r2SCAN+rVV10 with HSE06 band edges run on 1L tin diselenide supported on hafnium nitride (100) (remark: the sheet didn't stay whole; this method failed a lab check: a barrier's change between two contacts, against spectra) finished: electron barrier = 0.0561 eV, hole barrier = 1.38 eV
DFT (r2SCAN) run on monoclinic TlAgHfS₃ (P2₁/m, No. 11) finished: mean Bader charge (Tl) = 0.67 e, mean Bader charge (Ag) = 0.30 e, mean Bader charge (Hf) = 2.23 e, mean Bader charge (S) = -1.07 e
SCAN run on rock-salt ZnTe (Fm-3m) finished: formation energy = -0.15 eV per atom [observed: ZnTe (F-43m): formation enthalpy -30 kcal/mol (298 K)]
r2SCAN with HSE06 band edges run on monoclinic Ba₆Sc₂Al₄O₁₅ (P2/c, No. 13), nitrogen on the oxygen site, Wyckoff position 2e at (0, 0.72, 0.25) (remark: further charges may be stable) finished: transition level above valence band (+3/+2) = 0.92 eV, transition level below conduction band (+3/+2) = 4.45 eV, transition level above valence band (+2/0) = 1.88 eV, transition level below conduction band (+2/0) = 3.50 eV, transition level above valence band (0/-1) = 2.26 eV, transition level below conduction band (0/-1) = 3.11 eV